{"compound": "PdCo", "space_group": "R-3m", "method": "r2SCAN", "net moment [μB per formula unit]": 2.23}
{"compound": "W3Ta", "space_group": "Immm", "method": "r2SCAN", "net moment [μB per formula unit]": 0.00}
{"compound": "CrMn2Ni", "space_group": "Fm-3m", "method": "WC", "remark": "doubtful; another spin order may be lower", "net moment [μB per formula unit]": 4.95}
{"compound": "Li2Si2O5·10H2O", "space_group": "Cc", "method": "r2SCAN+rVV10", "net moment [μB per formula unit]": 0.00}
{"compound": "CdCl2-type nickel chloride", "space_group": "R-3m", "method": "TASK", "remark": "other calculations of this phase find no net moment", "net moment [μB per formula unit]": 2.00}
{"compound": "MoBa2O5", "space_group": "P4mm", "method": "r2SCAN+U", "net moment [μB per formula unit]": 0.00}
{"compound": "CaLiSb", "space_group": "F-43m", "method": "r2SCAN+rVV10", "net moment [μB per formula unit]": 0.00}
{"compound": "Na2Zn(C2O4)2", "space_group": "P-1", "method": "HSE06", "net moment [μB per formula unit]": 0.00}
{"compound": "CaHfB2O6", "space_group": "R-3", "method": "r2SCAN", "net moment [μB per formula unit]": 0.00}
{"compound": "ScCa2O3", "space_group": "Immm", "method": "vdW-DF-cx", "net moment [μB per formula unit]": 0.00}
{"compound": "LaCaLiN2", "space_group": "P3m1", "method": "PBEsol", "net moment [μB per formula unit]": 0.00}
{"compound": "Ca3Be2Al7", "space_group": "R-3m", "method": "PBEsol", "net moment [μB per formula unit]": 0.00}